Task: estimate the r²SCAN+rVV10 result for SrBi2As2 (R-3m, #166).
Answer: permittivity at 633 nm (ε1) 10 and permittivity at 633 nm (ε2) 11

Task: estimate the r2SCAN result for BaCuSn4 (Cmcm, #63).
Answer: permittivity at 633 nm (ε1) -15 and permittivity at 633 nm (ε2) 20